Q: What does HSE06 hybrid DFT give for CsAgAlF6 (C2)?
A: The lowest zone-centre optic mode frequency (negative when imaginary) is -42.60 cm⁻¹.